r2SCAN+rVV10 run on Mo1 O5 Zr1 (space group #85) finished: magnetic moment per formula unit = 0.00 μB